With r2SCAN, we obtain for takedaite (calcium orthoborate) a bulk over shear modulus of 2.51, a longitudinal sound speed of 6.90 km/s, a transverse sound speed of 3.52 km/s, a mean sound speed of 3.94 km/s, a Debye temperature of 520 K and a minimum lattice thermal conductivity of 1.5 W/(m K).
With r2SCAN, we obtain for LaRuPd2Ga4 (R-3m) (remark: metallic, and in good metals electrons carry most of the heat) a bulk over shear modulus of 2.14, a longitudinal sound speed of 4.61 km/s, a transverse sound speed of 2.47 km/s, a mean sound speed of 2.76 km/s, a Debye temperature of 315 K and a minimum lattice thermal conductivity of 0.78 W/(m K).